{"formula": "GaN(0001)–Be5Au interface", "xc": "r2SCAN with HSE06 band edges", "remark": "this method failed its lab check", "n-type SBH [eV]": -0.32, "p-type SBH [eV]": 3.47}
{"formula": "Mg3WO6", "sg": "#148", "xc": "r2SCAN meta-GGA", "E_f [eV atom⁻¹]": -2.77}
{"formula": "Zr4PtCu", "sg": "#123", "xc": "r2SCAN meta-GGA", "width of the hyperbolic region [eV]": 0.00, "⟨ε_2^inter⟩ (800–2500 nm)": 46}
{"formula": "Fe(NH3)3F3", "sg": "#14", "xc": "r2SCAN+U+rVV10", "E_above_hull [meV atom⁻¹]": 0.0, "density [g/cm3]": 2.05}